- Zn2Sr2Ge (space group C2/m): r²SCAN principal component of the electric field gradient at the germanium site 3.16 ×10²¹ V/m², asymmetry parameter η of the Ge EFG tensor 0.29, unsigned quadrupole coupling constant (QCC) of Ge 15.0 MHz, highest NQR transition frequency for Ge 2.48 MHz
- TaSn2VTe7Se (space group Pm): rev-vdW-DF2 D(E) averaged from about 0.4 eV below to about 0.4 eV above E_F 0.546 states/eV per atom
- B2O3-SiO2-Na2O glass (molar ratio 57.4:36.1:6.6): r2SCAN+rVV10 (remark: a learned potential made the glass) mean Born effective charge of boron 2.21 e, mean Born effective charge of sodium 1.11 e, mean Born effective charge of oxygen -1.54 e, mean Born effective charge of silicon 3.28 e
- (101) Y3Ge5 surface (space group Fdd2), Ge-terminated, with Ge and Ge beneath and, on the other side, terminated by 2 Ge, with Y beneath: r²SCAN average surface formation energy 0.91 J/m², average isotropic surface stress (positive = tensile) 1.5 N/m
- chalcopyrite ZnSiP2, under uniaxial strain of -3% in the [110] direction: r2SCAN+D3(BJ)-ATM lowest q = 0 optical phonon frequency ν_opt (minus sign if imaginary) 107.2 cm^-1, average high-frequency dielectric constant 9.544, static refractive index n(0) averaged over directions 3.089; vs expt.: unstrained ZnSiP2 (I-42d): electronic permittivity = 9.26 (in the basal plane, 300 K, infrared reflectivity), refractive index = 3.31 (at 600 nm, in the basal plane, 300 K)
- LiNa3Cl3Br (space group P4/mmm): r²SCAN average high-frequency dielectric constant 2.568, static refractive index n(0) averaged over directions 1.603, n_e − n_o 0.001
- Cu2Ba2F7 (space group P-1): r2SCAN shifted to the HSE06 gap calculated optical absorption onset relative to E_g 0.01 eV, direct optical absorption onset E_onset at 10 μm⁻¹ 0.74 eV, coefficient of direct absorption for 589 nm light 0.025 per μm
- Sr2Ir2Zn (space group Immm): r²SCAN lightness in the CIE L*a*b* color space 75, a* value 0.00, CIELAB b* 6, CIE 1976 a,b chroma 6
- RhCr (space group Cmmm): MACE-MPA-0 (machine-learned potential) bulk modulus B 205 GPa
- Ca3Ge0.095Sn0.905O (space group Pm-3m), random alloy: r²SCAN mixing enthalpy 1.0 meV per atom, enthalpic interaction parameter 0.058 eV per shared site, mass per unit volume 3.75 g/cm³, excess volume relative to Vegard's law 0.0 %
- Ag3VSe2S2 (space group Cmm2): r2SCAN+rVV10 F_vib(50 K) 30 meV per atom, F_vib(100 K) 24 meV per atom, F_vib(200 K) 0.0 meV per atom, F_vib(298 K) -35 meV per atom, F_vib(600 K) -183 meV per atom, F_vib(1000 K) -438 meV per atom
- ferrous pseudobrookite (Ti2FeO5): r2SCAN+U net magnetic moment μ 0.0 μB/atom
- MnK2S2 (space group Ibam): r2SCAN + spin-orbit coupling magnetocrystalline anisotropy (MCA) 0.0040 meV per magnetic atom
- SnAlFe6 (space group P4/mmm): r2SCAN + spin-orbit coupling magnetic anisotropy energy density 1.34 MJ/m³, magnetocrystalline anisotropy (MCA) 0.14 meV per magnetic atom, anisotropy field 2.0 T, κ (magnetic hardness) 0.76, upper limit of the energy product 586 kJ/m³, spin contribution to the magnetization 1.72 T
- CuTa2O6 (space group P42/mnm): r²SCAN {001} Wulff area fraction 0.1 %
- Al3CuSc2 (space group Pmm2): r²SCAN free-carrier plasma frequency 4.22 eV, RMS Fermi velocity 4.37 ×10⁵ m/s, resistivity–mean free path product (ρλ) 13.6 ×10⁻¹⁶ Ω m², lowest free-carrier plasma energy 3.71 eV, max. plasma freq. 5.06 eV, ρλ along the most favorable axis 10.3 ×10⁻¹⁶ Ω m²
- InCa3NSb2 (space group Immm), neutral antisite Sb on the In sublattice (Sb_In), cell size N_atoms = 35: GGA-PBEsol D(E) averaged from about 0.4 eV below to about 0.4 eV above E_F 0.145 states/eV per atom
- VMgO3 (space group Cmcm), 1s core orbital of oxygen, reference: IrO2, in space group 136: r²SCAN E_B referred to the valence-band maximum (VBM) 530.37 eV, BE shift 0.37 eV, ΔBE (initial-state contribution) -1.33 eV, core-hole screening contribution to the binding energy shift 1.70 eV
- InZnAgTe3 (space group C2221): r2SCAN+rVV10 mass per unit volume 5.88 g/cm³, energy relative to competing phases 10 meV per atom, cohesive energy 2.89 eV per atom
- C8H7BF3K (space group Pca21): HSE calculated minimum direct band gap 4.12 eV, bandgap calculated with spin–orbit coupling (SOC) 4.12 eV
- Zn(BH4)2 (space group I4122): r²SCAN formation enthalpy -0.1 eV per atom
- SnSi11 (space group P3m1), in the GeSi11 lattice: optB88-vdW D(E) averaged from about 0.4 eV below to about 0.4 eV above E_F 0.098 states/eV per atom